Simulation summary

crystal; space group; method; remark; energy of the lowest plasmon for the best-conducting or the mean polarisation [eV]
rhombohedral Sc2O; #166; r²SCAN+rVV10, for the best-conducting or the mean polarisation; above a zero of ε1 at 1.98 eV that is too damped to count; 6.13
RhTe2; Pa-3; r²SCAN+rVV10, for the best-conducting or the mean polarisation; above a zero of ε1 at 1.17 eV that is too damped to count; 6.02
orthorhombic Tm6Pd2Al; #71; r²SCAN, for the best-conducting or the mean polarisation; above a zero of ε1 at 3.60 eV that is too damped to count; 13.09
cubic CaY3BiSe3; #221; r²SCAN+rVV10, for the best-conducting or the mean polarisation; -; 1.69
cubic MgPd2Si; #225; r²SCAN, for the best-conducting or the mean polarisation; above a zero of ε1 at 2.34 eV that is too damped to count; 17.23
CsCl-type FeCo; -; r²SCAN+rVV10, for the best-conducting or the mean polarisation; above a zero of ε1 at 2.13 eV that is too damped to count; 8.91